## manganese phosphide (0 0 1) surface (Pnma), d<sub>slab</sub> = 5.8 Å
DFT-LDA results
magnetic moment: 1.0 μB/atom